Computed values

r²SCAN+rVV10 run on TaBi3O8 (space group No. 7) finished: unit cell volume = 335.5 Å³, number of formula units Z = 2
r²SCAN+U run on CrZnF4 (space group No. 14) finished: volume of the unit cell = 146.2 Å³, number of formula units Z = 2
DFT (PBE) run on Na3HfF8 (space group Cmcm) finished: cell volume V (Z = 4) = 776.7 Å³, volume per atom = 16.18 Å³
r2SCAN meta-GGA run on In3Au2Pd (space group No. 65) finished: cell volume (24 atoms) = 522.5 Å³
HSE06 hybrid DFT run on Al4Au2Sc3 (space group No. 12) finished: cell volume = 333.6 Å³, number of formula units Z = 2
PET-MAD-S 1.6 (machine-learned potential) run on Pb3Ge2Sn (space group No. 119) finished: unit cell volume (Z = 2) = 407.1 Å³
DFT (PBEsol) run on CoNbTi4 (space group No. 123) finished: unit cell volume (Z = 1) = 92.35 Å³
r²SCAN+rVV10 run on Tl8BaCaTe6 (space group I4/m) finished: cell volume = 1069 Å³, number of formula units Z = 2
r²SCAN+D4 run on La2Zr2O7 (space group Fd-3m) finished: volume of the conventional unit cell = 1257 Å³, number of formula units Z = 8
MS1 run on MgSn3 (space group I4/mmm) finished: unit cell volume = 200.1 Å³, number of atoms in the cell = 8
r2SCAN meta-GGA run on ReScMgN4 (space group No. 62) finished: unit cell volume (28 atoms) = 355.9 Å³
r2SCAN meta-GGA run on InRuMg2 (space group No. 194) finished: volume of the unit cell (Z = 2) = 154.5 Å³
optB88-vdW run on CdCl2 (space group R-3m) finished: conventional cell volume (hexagonal axes, 9 atoms) = 228.1 Å³
SCAN run on LiCsH2 (space group No. 160) finished: cell volume V (hexagonal axes) = 228.8 Å³, number of formula units Z = 3
rev-vdW-DF2 run on SnGeO2 (space group No. 107) finished: unit cell volume = 516.8 Å³, number of formula units Z = 8
r²SCAN+rVV10 run on CdHg3S4 (space group No. 121) finished: unit-cell volume = 407.2 Å³, number of formula units Z = 2